Crystal & Symmetry & System & Theory & Remark & Result \\
\hline
Ta$_2$Zn$_4$O$_9$ & P$\bar{3}$c1 & - & DFT (r2SCAN) & - & rms displacement at 298 K (Zn, c) 0.104 Å; rms displacement at 298 K (Zn, perpendicular to c) 0.079 Å; rms displacement at 298 K (Ta, c) 0.060 Å; rms displacement at 298 K (Ta, perpendicular to c) 0.065 Å; rms displacement at 298 K (O, c) 0.088 Å; rms displacement at 298 K (O, perpendicular to c) 0.078 Å \\
Al$_4$Ga$_2$PNAs$_4$ & Cm & shear strain of +1.5% between the [001] and [010] directions & hybrid DFT (HSE06) & without LO-TO splitting & top optical phonon 620 cm-1 \\
ordered W$_{0.5}$Mo$_{0.5}$Si$_2$ & P4/mmm & - & DFT (r2SCAN) & - & density 8.11 g/cm³; energy above competing phases 0 meV/atom; cohesive energy 5.77 eV/atom; states at Fermi level 0.07 per eV per atom \\
Co$_3$Mn$_2$Si$_8$ & P4/mmm & - & DFT (r2SCAN) & - & bulk modulus 216 GPa \\
Ni3S & Cmcm & +4.5% biaxial strain in the (001) plane & hybrid DFT (HSE06) & without LO-TO splitting & top optical phonon 437 cm-1 \\
La2Rh4Ga3Ge & P-4m2 & - & DFT (r2SCAN) & - & field gradient Vzz (La) -1.02 ×10²¹ V/m²; field gradient's asymmetry (La) 0.53; quadrupole coupling size (La) 5.06 MHz; highest NQR line (La) 1.05 MHz; field gradient Vzz (Ge) -3.30 ×10²¹ V/m²; field gradient's asymmetry (Ge) 0.00 \\
Sn$_2$Ni$_2$La & P2$_1$/m & - & DFT (r2SCAN) & - & volume 20 Å³/atom \\
Ga$_7$IrSr$_2$ & P$\bar{4}$m2 & - & DFT (r2SCAN) & - & absorption of a small sphere in water (400 to 700 nm) 14 μm²/μm³; absorption of a small sphere in water (700 to 1350 nm) 6.1 μm²/μm³ \\
In$_9$Co$_2$ & P2$_1$/c & - & DFT (r2SCAN) & - & energy of formation 0.0 eV/atom \\
TiGeSi & Fdd2 & - & DFT (r2SCAN) & - & shear modulus 106 GPa; Young's modulus 253 GPa; Poisson ratio 0.19; density 5.53 g/cm³; hydrostatic bulk modulus 132 GPa; universal anisotropy index 0.31 \\
Cu$_3$YSb$_2$ & P$\bar{3}$m1 & - & hybrid DFT (HSE06) & - & lowest optical phonon at the zone centre (negative if imaginary) 51.65 cm⁻¹ \\
MgB$_2$C$_2$ & Pnnm & (010)-oriented surface, terminated by a half-occupied layer of Mg, with BC beneath & DFT (r2SCAN) & - & calculated gap at face 0.11 eV \\
K$_2$AuHF$_6$ & P$\bar{1}$ & - & DFT (r2SCAN) & - & electrons per atom (filled shells, K 3p) 6.0; band centre from the valence band top (filled shells, K 3p) -9.84 eV; electrons per atom (filled shells, Au 5d) 8.6; band centre from the valence band top (filled shells, Au 5d) -2.46 eV; electrons per atom (filled shells, H 1s) 0.3; band centre from the valence band top (filled shells, H 1s) -4.96 eV \\
UPdAs2 & P4/nmm & - & DFT (r2SCAN) & - & mean Bader charge (U) 1.65 e; mean Bader charge (Pd) -0.29 e; mean Bader charge (As) -0.68 e \\
CdS & R3m & - & r2SCAN+rVV10 and r2SCAN & - & electron Frohlich coupling 0.534; electron polaron binding 20 meV; electron polaron mass 0.17 m_e; hole Frohlich coupling 1.25; hole polaron binding 47 meV; hole polaron mass 1.3 m_e \\
Ag$_2$PdF & P$\bar{6}$m2 & - & DFT (r2SCAN) & - & plasma frequency 4.19 eV; rms Fermi velocity 5.68 ×10⁵ m/s; resistivity times mean free path 18.3 ×10⁻¹⁶ Ω m²; lowest plasma frequency 1.83 eV; highest plasma frequency 4.97 eV; resistivity times mean free path along best axis 13.2 ×10⁻¹⁶ Ω m² \\
AlZnTi$_4$O$_2$ & P$\bar{6}$m2 & - & DFT (r2SCAN) & - & log moment slope with log volume 0.17; hydrostatic bulk modulus 160 GPa \\
romarchite (SnO) & - & K on the Sn site complexed with a vacancy on the Sn sublattice & hybrid DFT (HSE06) & - & binding energy (positive if they attract) (K_Sn(-1) + v_Sn(-2) → K_Sn–v_Sn(-3)) -0.12 eV \\
C$_{15}$H$_9$BrN$_2$O$_3$S & P$\bar{1}$ & - & r2SCAN+rVV10 & - & quadrupole coupling size (Br) 563 MHz; highest NQR line (Br) 283 MHz \\
NpCa$_2$Cs$_3$S$_6$ & C2/m & - & hybrid DFT (HSE06) & - & calculated least direct gap 2.08 eV \\
PtY$_4$Ge$_8$ & Pmm2 & - & DFT (r2SCAN) & - & unscreened plasma energy of free electrons 4.15 eV; least unscreened plasma energy over polarisations 2.03 eV; lowest plasmon 15.57 eV; sunlight absorbed by an opaque piece 43 %; daylight through a 10 nm film 25 %; width of hyperbolic range 0.00 eV \\
FeZnMg$_{30}$O$_{32}$ & P4/mmm & - & r2SCAN+U & - & energy above hull 5 meV/atom; density 3.78 g/cm³ \\
SrHI & P4/nmm & n-type conduction & r2SCAN + SOC & - & Seebeck coefficient at 900 K (doping 1e+18 per cm³) -655 μV/K; Seebeck coefficient at 900 K (doping 1e+19 per cm³) -458 μV/K; Seebeck coefficient at 900 K (doping 1e+20 per cm³) -266 μV/K; Seebeck coefficient at 900 K (doping 1e+21 per cm³) -119 μV/K \\
Pa$_2$N$_3$F & C2/m & - & DFT (r2SCAN) & - & calculated band gap 2.0 eV \\